DFT results

compound & space group & functional & result \\
\hline
gamma-Zr(H2PO4)(PO4)·2H2O & - & r2SCAN+rVV10 and r2SCAN & largest longitudinal piezoelectric stress constant 0.14 C/m2; absolute value of the hydrostatic piezoelectric charge coefficient 1.6 pC/N \\
ZnS & #186 & r2SCAN meta-GGA & largest longitudinal piezoelectric stress constant 0.16 C/m2; largest longitudinal piezoelectric modulus d 1.6 pC/N; highest piezoelectric d constant for shear deformation 2.5 pC/N; absolute value of the hydrostatic piezoelectric charge coefficient 0.0 pC/N; effective g_33 along the optimum direction 20.5 mV m/N; max. thickness-mode k² 0.2 % \\
Tl3Cu3Ta2S8 & C2 & r2SCAN+rVV10 and r2SCAN & largest longitudinal piezoelectric stress constant 0.11 C/m2; largest longitudinal piezoelectric modulus d 5.7 pC/N; highest piezoelectric d constant for shear deformation 16.5 pC/N; absolute value of the hydrostatic piezoelectric charge coefficient 2.9 pC/N; effective g_33 along the optimum direction 38.6 mV m/N; max. thickness-mode k² 0.2 % \\
GeSiON2 & #4 & r2SCAN meta-GGA & largest longitudinal piezoelectric stress constant 0.34 C/m2; largest longitudinal piezoelectric modulus d 2.0 pC/N; highest piezoelectric d constant for shear deformation 4.6 pC/N; absolute value of the hydrostatic piezoelectric charge coefficient 0.4 pC/N; effective g_33 along the optimum direction 35.4 mV m/N; max. thickness-mode k² 0.6 % \\
HfAuAl & F-43m & r2SCAN meta-GGA & largest longitudinal piezoelectric stress constant 0.78 C/m2; largest longitudinal piezoelectric modulus d 5.0 pC/N; highest piezoelectric d constant for shear deformation 8.6 pC/N; absolute value of the hydrostatic piezoelectric charge coefficient 0.0 pC/N; effective g_33 along the optimum direction 26.0 mV m/N; max. thickness-mode k² 1.3 % \\
Mo2TeS3 & P3m1 & r2SCAN+rVV10 and r2SCAN & largest longitudinal piezoelectric stress constant 0.28 C/m2; largest longitudinal piezoelectric modulus d 5.6 pC/N; highest piezoelectric d constant for shear deformation 4.5 pC/N; absolute value of the hydrostatic piezoelectric charge coefficient 5.4 pC/N; effective g_33 along the optimum direction 90.7 mV m/N; max. thickness-mode k² 2.5 % \\
Ba2MoO5 & #33 & r2SCAN meta-GGA & largest longitudinal piezoelectric stress constant 2.67 C/m2; largest longitudinal piezoelectric modulus d 27.6 pC/N; highest piezoelectric d constant for shear deformation 33.8 pC/N; absolute value of the hydrostatic piezoelectric charge coefficient 30.2 pC/N; effective g_33 along the optimum direction 78.3 mV m/N; max. thickness-mode k² 18.6 % \\
K6InTe4Cl & P63mc & r2SCAN+rVV10 and r2SCAN & largest longitudinal piezoelectric stress constant 0.36 C/m2; largest longitudinal piezoelectric modulus d 27.7 pC/N; highest piezoelectric d constant for shear deformation 25.3 pC/N; absolute value of the hydrostatic piezoelectric charge coefficient 14.5 pC/N; effective g_33 along the optimum direction 336 mV m/N; max. thickness-mode k² 9.2 % \\
AgAlGeO4 & I-4 & r2SCAN meta-GGA & largest longitudinal piezoelectric stress constant 0.35 C/m2; largest longitudinal piezoelectric modulus d 5.7 pC/N; highest piezoelectric d constant for shear deformation 13.5 pC/N; absolute value of the hydrostatic piezoelectric charge coefficient 0.0 pC/N; effective g_33 along the optimum direction 92.9 mV m/N; max. thickness-mode k² 1.7 % \\